With r2SCAN with spin-orbit coupling, we obtain for Br3 Cl1 Zr2 in Pm a band gap with spin-orbit coupling in r2SCAN of 0.12 eV.
Calculations on Al1 O6 Sb1 Sr2 in Fm-3m with r2SCAN with spin-orbit coupling yield a band gap with spin-orbit coupling in r2SCAN of 3.25 eV.
With r2SCAN with spin-orbit coupling, we obtain for Tl3NbTe4 in I-43m a band gap with spin-orbit coupling in r2SCAN of 1.40 eV.
Calculations on Cs2 Pt3 Se2 Te2 in R3m with r2SCAN with spin-orbit coupling yield a band gap with spin-orbit coupling in r2SCAN of 1.41 eV.
Calculations on Ba3 Pb1 S4 in I4/mmm with r2SCAN with spin-orbit coupling yield a band gap with spin-orbit coupling in r2SCAN of 1.54 eV.